DFT results

[DFT-r2SCAN] InZn4Cu15 (No. 123): Im ε_inter at ħω = 3 eV = 9.2, Im ε_inter at ħω = 5 eV = 6.2
[DFT-r2SCAN] Zn2Pt3Sr3 (No. 63): hyperbolic bandwidth = 0.00 eV, interband ε2 averaged over 800–2500 nm = 35
[DFT-r2SCAN] Al9Ni3Ba2 (No. 15): resistivity–mean free path product along the worst axis = 71.8 ×10⁻¹⁶ Ω m²
[HSE06+BSE] AlRhCl6 (No. 5): EX (lowest bright state) = 3.037 eV
[r2SCAN with spin–orbit coupling] SnCdNa2 (No. 194) (remark: The undoped crystal's own electrons and holes change the coefficient by 10 μV/K or more up to 10²⁰ per cm³ at 300 K, up to 10²⁰ at 600 K and up to 10²⁰ at 900 K, and the second set's often at heavier doping and lower temperature too. Those values, of which some even have their sign reversed, hang on the overlap, and on giving electrons and holes the same relaxation time. r2SCAN can close a real gap): intrinsic Saa(300 K) = 3 μV K⁻¹, intrinsic Saa(600 K) = 16 μV K⁻¹, intrinsic Saa(900 K) = 24 μV K⁻¹, undoped c-axis Seebeck coefficient at 300 K = -57 μV K⁻¹, undoped c-axis Seebeck coefficient at 600 K = -99 μV K⁻¹, undoped c-axis Seebeck coefficient at 900 K = -133 μV K⁻¹
[r2SCAN+rVV10] C2H12CuN8O8 (C2/c): ⟨q_Bader⟩(Cu) = 1.11 e, ⟨q_Bader⟩(C) = 0.88 e, ⟨q_Bader⟩(O) = -0.55 e, ⟨q_Bader⟩(N) = -0.46 e, ⟨q_Bader⟩(H) = 0.44 e
[DFT-r2SCAN] Sc4Ca2As3O2 (No. 139): resistivity–mean free path product along the worst axis = 262 ×10⁻¹⁶ Ω m²
[DFT-r2SCAN] Ag2PdSnF8 (P-1): energy above the convex hull = 48 meV per atom, cohesive energy (E_coh) = 3.53 eV atom⁻¹, mass density = 5.40 g/cm^3, spin-orbit-corrected formation energy per atom = -1.852 eV atom⁻¹